Calculated properties

At the phonons at Γ and the response to a field (r²SCAN+rVV10) level, AlCdCuTe3 (space group Cm) shows a static dielectric constant ε_s (AMSET input) of 10.6 and an effective energy of the polar optical phonons of 23 meV.
According to phonons at Γ and the response to a field (r²SCAN), corundum-type In2O3 (space group R-3c) (temperature: 900, bands: hse06, carriers: electrons, doping: 19) has a static dielectric constant ε_s (AMSET input) of 12.1 and an effective energy of the polar optical phonons of 68 meV.